First-principles data

crystal & space group & method & remark & result \\
\hline
Pt2SnS2Se4 & C2 & PET-OMat-S+D3(BJ) (machine-learned potential) & doubtful: it relaxed to a cell whose proportions differ from the given one's by over 8% & volume of the conventional unit cell (18 atoms) 388.6 Å³ \\
HfSiC2 & Pmc2_1 & PBEsol & - & volume of the conventional unit cell 100.1 Å³; number of atoms in the cell 8; volume per atom 12.51 Å³ \\
ScSr3P3 & P2_1/c & r2SCAN+rVV10 & - & volume of the conventional unit cell 806.7 Å³; number of atoms in the cell 28; volume per atom 28.81 Å³ \\
Pb3SiO8 & Cmmm & PBE & - & volume of the conventional unit cell (24 atoms) 308.3 Å³; volume per atom 12.85 Å³ \\
MgLa2CoC & P4/mmm & HSE06 & - & volume of the conventional unit cell 108.5 Å³; number of atoms in the cell 5 \\
HgMgSeTe & R3m & PBEsol+D3(BJ) & - & volume of the conventional unit cell (hexagonal axes) 351.8 Å³; number of atoms in the cell 12 \\
Al2InPAs2 & Immm & r2SCAN & - & volume of the conventional unit cell 228.3 Å³; number of formula units Z 2 \\
Zr3N2O3 & Cmc21 & PBEsol & - & volume of the conventional unit cell (32 atoms) 453.0 Å³ \\
Ir2CoSi6 & P-3m1 & PET-OMat-S (machine-learned potential) & - & volume of the conventional unit cell (Z = 1) 132.4 Å³; volume per atom 14.71 Å³ \\
Nd2CdCo4Ge4 & Cmcm & PBE & - & volume of the conventional unit cell (44 atoms) 772.2 Å³ \\
CuPt5O8 & P-4m2 & r2SCAN & - & volume of the conventional unit cell 170.8 Å³; number of formula units Z 1; volume per atom 12.20 Å³ \\
PtIrSi & Pm & RPBE & - & volume of the conventional unit cell (9 atoms) 134.2 Å³ \\
neodymium oxybromide & P4/nmm & r2SCAN & - & volume of the conventional unit cell 131.9 Å³; number of atoms in the cell 6 \\
strontium zinc oxide & Pnma & r2SCAN & - & volume of the conventional unit cell 220.0 Å³; number of formula units Z 4; volume per atom 13.75 Å³ \\
zinc-blende aluminum phosphide & - & r2SCAN & - & volume of the conventional unit cell (8 atoms) 164.5 Å³ \\
Mn2AlInN & P4/mmm & SCAN & doubtful & volume of the conventional unit cell (Z = 1) 69.82 Å³ \\
ZnAgCd2 & P4mm & LDA & - & volume of the conventional unit cell 66.59 Å³; number of atoms in the cell 4; volume per atom 16.65 Å³ \\
Mo3VP2 & Immm & r2SCAN & - & volume of the conventional unit cell 164.4 Å³; number of formula units Z 2 \\
Zr2CO & P4/mmm & r2SCAN & - & volume of the conventional unit cell (4 atoms) 50.00 Å³ \\
Ta8InTe & I4mm & r2SCAN+rVV10 & - & volume of the conventional unit cell 395.0 Å³; number of formula units Z 2; volume per atom 19.75 Å³ \\
Sm6US12 & R-3 & r2SCAN+rVV10 & - & volume of the conventional unit cell (hexagonal axes) 1434 Å³; number of atoms in the cell 57 \\
PdNiGaAs & Pmn21 & MACE-MPA-0 (machine-learned potential) & - & volume of the conventional unit cell (Z = 2) 122.3 Å³; volume per atom 15.29 Å³ \\
Ca2Al3Sn & R-3m & r2SCAN & - & volume of the conventional unit cell (hexagonal axes) 405.4 Å³; number of formula units Z 3 \\
lead germanate & P3 & LDA & - & volume of the conventional unit cell (57 atoms) 925.7 Å³ \\
RbAgTe & Pmma & r2SCAN+rVV10 & - & volume of the conventional unit cell 216.7 Å³; number of atoms in the cell 6; volume per atom 36.12 Å³ \\
AlRuZr6C4 & P-6m2 & r2SCAN & - & volume of the conventional unit cell 184.6 Å³; number of formula units Z 1 \\
Ge6SiC & P3m1 & MS0 & - & volume of the conventional unit cell (8 atoms) 156.6 Å³ \\
In9Cr4Pr11 & Cmmm & PBE & - & volume of the conventional unit cell (Z = 2) 1331 Å³; volume per atom 27.72 Å³ \\
ZrHf2SiO8 & Cmm2 & PBEsol & - & volume of the conventional unit cell 269.7 Å³; number of formula units Z 2 \\
AgLi3Cl4 & R3m & r2SCAN & - & volume of the conventional unit cell (hexagonal axes) 524.6 Å³; number of formula units Z 3 \\
barium cyanamide & R-3m & vdW-DF2 & - & volume of the conventional unit cell (hexagonal axes) 256.2 Å³; number of formula units Z 3; volume per atom 21.35 Å³ \\
PdSe5 & P2/m & HISS+SOC & - & volume of the conventional unit cell 132.0 Å³; number of formula units Z 1; volume per atom 22.01 Å³ \\